Computed values

Calculations on PbNb2O6 (space group P-31m) with r²SCAN yield a mean electron effective mass of 1.09 electron masses. With r²SCAN, we obtain for Cs3 Ga8 Sn1 (space group I-4m2) a net magnetic moment of 0.00 μB per atom. Calculations on Cr1 Cs1 Te2 (space group R-3m) with r²SCAN yield a formation energy of -0.79 eV per atom. Calculations on Ag4 Mn1 (space group P-3m1) with r²SCAN yield a formation energy of 0.04 eV per atom. Calculations on PtSe2 (space group R-3m) with r2SCAN+D4 yield a net magnetic moment of 0.00 μB per atom. With SCAN, we obtain for half-Heusler TiNiSn a theoretical smallest direct gap of 1.416 eV. Calculations on O6 Pb1 Sn2 Sr1 (space group Fm-3m) with PBE yield a lowest optical phonon at the zone centre (negative if imaginary) of -174.7 cm⁻¹. With r2SCAN+rVV10, we obtain for P1 S4 Sc1 (space group P-1) a volume of 22.0 Å³ per atom. Calculations on a sheet of SnSeS (space group P1) (2 layers) with PBE+D3(BJ) yield a cleavage energy of 0.35 J/m². With PBEsol+D3(BJ), we obtain for a sheet of Bi3SbTe6 (space group Cm) (1 layer) a cleavage energy of 0.81 J/m². Calculations on Bi3 Cd4 K1 (space group P4/mmm) with r²SCAN yield a shear modulus of 5 GPa and a Young's modulus of 15 GPa. Calculations on Al1 Li1 Na1 (space group Imma) with r²SCAN yield a formation energy of 0.00 eV per atom. With HSE06, we obtain for As1 Ca1 Na1 (space group Pnma) a theoretical least direct gap of 1.85 eV. With PET-OMat-S (machine-learned potential), we obtain for In1 N3 Y2 (space group P-3m1) an elastic constant C44 of 73.91 GPa, a Poisson's ratio (Hill average) of 0.264, a longitudinal speed of sound in a polycrystal of 6.364 km/s, a transverse speed of sound in a polycrystal of 3.605 km/s and an elastic Debye temperature of 493.6 K. Calculations on YCuMgSe2S (space group Cmcm) with HSE06 yield a net magnetic moment of 0.00 μB per atom. Calculations on Al1 Be1 Mn1 O4 (space group Pnma) with r2SCAN+U yield a formation energy of -2.75 eV per atom. Calculations on Mg3 Se4 Zn1 (space group P-43m) with PBEsol yield a bulk modulus of 52 GPa. Calculations on Cs1 H1 (space group P6₃/mmc) with r2SCAN+rVV10 yield a formation energy of -0.29 eV per atom. As measured, Cs1 H1 (cubic, Fm-3m) has a formation enthalpy of -54 kJ/mol (298 K). With r²SCAN, we obtain for O4 Pm1 Ta1 (space group P2₁/c) a static dielectric constant of 36.0. With r²SCAN, we obtain for Na1 P2 Tc1 (space group P6₃/mmc) a net magnetic moment of 0.00 μB per atom. With HSE06, we obtain for Ag3BiS3 (space group R3m) a theoretical least direct gap of 2.25 eV. With r2SCAN+D4, we obtain for alpha-UO₃ (space group P-3m1) a net magnetic moment of 0.00 μB per atom. With r2SCAN+rVV10, we obtain for H2 Hf1 O6 P2 (space group P2₁/c) a net magnetic moment of 0.00 μB per atom. With EAM (force field), we obtain for L11 PtCu (space group R-3m) (+3% uniaxial strain along [0001]) (remark: without LO-TO splitting) a highest zone-center phonon frequency of 225 cm⁻¹. Calculations on Cd2GeSiAs4 (space group I-4) (temperature: 300, grain: 50) with Boltzmann equation in PET-MAD (on a structure that the potential relaxed and DFT didn't) yield a free path beyond which half of the heat is carried at 300 K by the Boltzmann equation in a learned potential of 230.5 nm and a mean lattice thermal conductivity in grains of 50 nm at 300 K by the Boltzmann equation in a learned potential of 2.4 W/(m K). With r²SCAN, we obtain for Ca1 F8 Pb3 (space group I4/mmm) a net magnetic moment of 0.00 μB per atom. Calculations on NaAs3 (space group R-3m) with LDA (remark: without LO-TO splitting) yield a highest zone-center phonon frequency of 340 cm⁻¹. Calculations on Br2 Cs2 Mn1 O6 V2 (space group Cmm2) with r2SCAN+U yield a volume of 22.3 Å³ per atom. With optB86b-vdW, we obtain for Ho2 O3 (space group R-3c) a density of 8.80 g/cm³. Experiment gives Ho2 O3 (cubic, Ia-3) a density of 8.36 g/cm³. Calculations on alpha-Ta₂C (space group P-3m1) (at 3 GPa) with PET-OMAD-S (machine-learned potential) (remark: without LO-TO splitting) yield a highest zone-center phonon frequency of 675 cm⁻¹. With EAM (force field), we obtain for B2 MgAu (-1.6% uniaxial strain along [001]) a lowest optical phonon at the zone centre (negative if imaginary) of 249.3 cm⁻¹. With r²SCAN, we obtain for Al1 As2 Ga2 Sb1 (space group I-4m2) a theoretical band gap of 0.69 eV.